Simulation summary

Task: estimate the r²SCAN result for CoRhIr6 (P4/mmm, tetragonal).
Answer: unit-cell volume (Z = 1) 110.5 Å³

Task: estimate the r²SCAN result for Ag4Zn (C2/m, monoclinic).
Answer: volume of the conventional unit cell 166.3 Å³, number of atoms in the cell 10 and volume per atom 16.63 Å³